{"compound": "K₃InP₂", "space_group": "Ibam", "method": "r2SCAN+D4+SOC", "volume of the conventional unit cell (Z = 4) [Å³]": 746.8}
{"compound": "In₂Br₄ICl", "space_group": "Cm", "method": "rVV10", "volume of the unit cell [Å³]": 517.1, "number of formula units Z": 2}
{"compound": "TaH", "space_group": "Cccm", "method": "vdW-DF3-opt2", "cell volume V [Å³]": 81.26, "number of formula units Z": 4}
{"compound": "corundum-type Ti₂O₃", "space_group": "R3̄c", "method": "PBE0", "cell volume V (hexagonal axes) [Å³]": 316.2, "number of atoms in the cell": 30}
{"compound": "α-MnSO₄", "method": "PBE+D3", "remark": "D3 may have made this false", "unit cell volume [Å³]": 290.6, "number of atoms in the cell": 24}
{"compound": "KCu₃Te₂", "space_group": "P6₃/mmc", "method": "r2SCAN", "unit cell volume [Å³]": 369.0, "number of atoms in the cell": 12}
{"compound": "Bi2O2Te", "space_group": "I4/mmm", "method": "r2SCAN", "unit cell volume [Å³]": 203.5, "number of atoms in the cell": 10, "volume per atom [Å³]": 20.35}
{"compound": "MnBi2S2Te2", "space_group": "R3m", "method": "rev-vdW-DF2", "cell volume (hexagonal axes, 21 atoms) [Å³]": 571.5}
{"compound": "La₂ScSnN", "space_group": "P4/mmm", "method": "vdW-DF", "unit cell volume (Z = 1) [Å³]": 126.1}
{"compound": "BaCuB2O5", "space_group": "C2", "method": "BLYP", "cell volume (Z = 2) [Å³]": 256.1}
{"compound": "V3Se5", "space_group": "C2/m", "method": "r2SCAN+rVV10", "unit cell volume [Å³]": 750.1, "number of formula units Z": 4, "volume per atom [Å³]": 23.44}
{"compound": "SC16 GaAs", "method": "GFN1-xTB (tight binding)", "unit-cell volume (16 atoms) [Å³]": 353.5}